Simulation summary

Si3Sb4 (P6_3/m) | LDA | lowest zone-center optical phonon frequency (negative if imaginary): -98.76 1/cm
Mo2Gd2O7 (I4_1/a) | HSE06 | calculated E_gap: 0.9 eV
film of TeO3(01-12) on GaP(110) | r2SCAN+rVV10 | ideal work of separation: 2.73 J m-2 | shortest nearest-neighbor distance across the interface: 1.56 Å | interface dipole: 2.95 eV
Ni12TiSi3 (P4/mmm) | r²SCAN | unscreened Drude plasma energy: 1.88 eV | minimum unscreened plasma energy over polarizations: 1.58 eV | first (lowest) plasmon energy: 19.36 eV | −ε′/ε″ (633 nm): 0.33 | opaque-surface solar absorptance α_sol: 36 % | visible transmittance T_vis at a film thickness of 10 nm: 17 %
PtY2Si (P2_1/m) | r²SCAN | unscreened plasma frequency: 2.26 eV | rms Fermi velocity ⟨v_F²⟩^(1/2): 4.20 ×10⁵ m/s | interconnect figure of merit ρλ: 43.4 ×10⁻¹⁶ Ω m² | smallest principal plasma frequency: 1.10 eV | maximum plasma frequency: 2.84 eV | best-axis ρλ: 28.1 ×10⁻¹⁶ Ω m²
AuNiCaSi2 (I-4m2) | r²SCAN | interband part of Im ε(ω) at a photon energy of 3 eV: 11 | interband part of Im ε(ω) at a photon energy of 5 eV: 7.1
AlMgAgS3 (C222_1) | r2SCAN+rVV10 | crystallographic density Dx: 3.27 g/cm³ | energy relative to competing phases: 73 meV atom⁻¹ | cohesive energy of the solid: 4.09 eV per atom
rocksalt magnesia, interstitial Ag atom | r2SCAN with HSE06 band edges | (3+/2+) defect level above the top of the valence band: 0.45 eV | (3+/2+) defect level below the bottom of the conduction band: 6.09 eV | (2+/+) defect level above the top of the valence band: 1.15 eV | (2+/+) defect level below the bottom of the conduction band: 5.39 eV | (+/0) defect level above the top of the valence band: 5.65 eV | (+/0) defect level below the bottom of the conduction band: 0.89 eV